When Ga4As3P (P-43m) is calculated with PBE, the volume of the unit cell (8 atoms) is 183.8 Å³.